## Pd2Zn2In [P4/mbm]
r2SCAN results
minimum Zn–Zn interatomic distance: 2.55 angstrom
first-neighbor distance r(Pd–Zn): 2.58 angstrom
first-neighbor distance r(Zn–In): 2.87 angstrom

## orthorhombic Mn1 Se3 Sn2 [Pnma]
r²SCAN+rVV10 results
first-neighbor distance r(Mn–Se): 2.50 angstrom
first-neighbor distance r(Sn–Se): 2.79 angstrom

## tetragonal Al4 Nb1 Ni15 [P4/mmm]
r2SCAN results
first-neighbor distance r(Ni–Al): 2.47 angstrom
minimum Ni–Ni interatomic distance: 2.48 angstrom
first-neighbor distance r(Nb–Ni): 2.52 angstrom

## In2Ga2Sn [C2/m]
r2SCAN results
minimum Ga–Ga interatomic distance: 2.61 angstrom
first-neighbor distance r(Ga–Sn): 2.77 angstrom
first-neighbor distance r(In–Ga): 2.80 angstrom

## Hg3TaSe2F6 [C2/m]
r²SCAN+rVV10 results
first-neighbor distance r(Ta–F): 1.91 angstrom
first-neighbor distance r(Hg–Se): 2.48 angstrom

## Ba2MnGaSe5 [Cmc21]
r²SCAN+rVV10 results
first-neighbor distance r(Ga–Se): 2.35 angstrom
first-neighbor distance r(Mn–Se): 2.48 angstrom
first-neighbor distance r(Ba–Se): 3.20 angstrom

## monoclinic Mo4 O18 Rb6 U1 [C2/c]
r2SCAN results
first-neighbor distance r(Mo–O): 1.74 angstrom
first-neighbor distance r(U–O): 1.82 angstrom
first-neighbor distance r(Rb–O): 2.79 angstrom

## triclinic O2 V1 [P-1]
r²SCAN+U results
first-neighbor distance r(V–O): 1.72 angstrom

## orthorhombic Ag1 N2 Ti4 [Cmcm]
r2SCAN results
first-neighbor distance r(Ti–N): 2.05 angstrom
first-neighbor distance r(Ti–Ag): 2.63 angstrom

## monoclinic La3 N6 Np1 Y2 [C2/m]
r2SCAN results
first-neighbor distance r(Np–N): 2.41 angstrom
first-neighbor distance r(Y–N): 2.49 angstrom
first-neighbor distance r(La–N): 2.61 angstrom

## monoclinic Ba1 Cl5 La1 [C2/c]
r²SCAN+rVV10 results
first-neighbor distance r(La–Cl): 2.86 angstrom
first-neighbor distance r(Ba–Cl): 3.17 angstrom

## FrInH4 [I41/amd]
r2SCAN results
first-neighbor distance r(In–H): 1.77 angstrom
first-neighbor distance r(Fr–H): 3.16 angstrom